formula & symmetry & system & theory & remark & result \\
\hline
monoclinic SrZn$_{2}$(AsO$_{4}$)$_{2}$ & P2$_{1}$/c & vacant As site (VAs), site 4e at 0.45 0.7 0.06 & r2SCAN with HSE06 band edges & - & (−/0) defect level above the top of the valence band 2.83 eV; (−/0) defect level below the bottom of the conduction band 2.25 eV; (2−/−) defect level above the top of the valence band 3.45 eV; (2−/−) defect level below the bottom of the conduction band 1.62 eV; (3−/2−) defect level above the top of the valence band 3.77 eV; (3−/2−) defect level below the bottom of the conduction band 1.30 eV \\
trigonal CaMg$_{2}$As$_{2}$ & P$\bar{3}$m1 & vacant Mg site (VMg) & DFT-HSE06 & further charges may be stable & (−/2+) defect level above the top of the valence band 0.05 eV; (−/2+) defect level below the bottom of the conduction band 1.86 eV; (2−/−) defect level above the top of the valence band 0.11 eV; (2−/−) defect level below the bottom of the conduction band 1.80 eV \\
Cs3Pr2PmS6 & C2/m & Pm on Pr's site & r2SCAN+rVV10 with HSE06 band edges & 4f levels left out & (+/2+) defect level above the top of the valence band 0.00 eV; (+/2+) defect level below the bottom of the conduction band 3.00 eV; (0/+) defect level above the top of the valence band 0.12 eV; (0/+) defect level below the bottom of the conduction band 2.89 eV \\
majindeite (Mg$_{2}$Mo$_{3}$O$_{8}$) & - & vacant Mg site (VMg), site 2b at 1/3 2/3 0 & DFT-HSE06 & - & (2−/−) defect level above the top of the valence band 1.39 eV; (2−/−) defect level below the bottom of the conduction band 1.59 eV \\
monoclinic Ca$_{2}$Ti$_{3}$O$_{8}$ & C2/m & O-site N (NO), site 4i at 0.1 0 0.41 & DFT-HSE06 & further charges may be stable & (−/3+) defect level above the top of the valence band 1.81 eV; (−/3+) defect level below the bottom of the conduction band 2.61 eV \\
hexagonal La$_{2}$O$_{3}$ & - & La-site Si (SiLa) & DFT-HSE06 & - & (−/+) defect level above the top of the valence band 4.65 eV; (−/+) defect level below the bottom of the conduction band 0.65 eV \\
sinnerite (Cu$_{6}$As$_{4}$S$_{9}$) & - & Cu antisite on the As site (CuAs), site 1a at 0.26 0.75 1.0 & r2SCAN with HSE06 band edges & further charges may be stable & (−/0) defect level above the top of the valence band 0.02 eV; (−/0) defect level below the bottom of the conduction band 1.09 eV; (2−/−) defect level above the top of the valence band 0.29 eV; (2−/−) defect level below the bottom of the conduction band 0.81 eV \\
Zn2Sn2As3P & C2 & Fe on Sn's site & r2SCAN+rVV10 with HSE06 band edges & - & (−/0) defect level above the top of the valence band 0.15 eV; (−/0) defect level below the bottom of the conduction band 0.81 eV \\
orthorhombic Ba(OH)Br & Pnma & O-site F (FO) & r2SCAN with HSE06 band edges & - & (−/+) defect level above the top of the valence band 3.70 eV; (−/+) defect level below the bottom of the conduction band 2.05 eV \\
monoclinic Ga$_{2}$O$_{3}$ & - & O self-interstitial ($\mathrm{O_{i}}$) & PBE0 & - & (0/+) defect level above the top of the valence band 1.84 eV; (2−/0) defect level above the top of the valence band 3.69 eV \\
monoclinic InGaZnO$_{4}$ & P2/m & W-Li pair (WIn–LiZn), an ordered alloy & PBE0 & - & (+/2+) defect level above the top of the valence band 2.71 eV; (0/+) defect level above the top of the valence band 3.35 eV \\
monoclinic Zn$_{3}$Se$_{2}$S & Cc & Se self-interstitial ($\mathrm{Se_{i}}$) & r2SCAN with HSE06 band edges & - & (+/2+) defect level above the top of the valence band 0.31 eV; (+/2+) defect level below the bottom of the conduction band 2.36 eV \\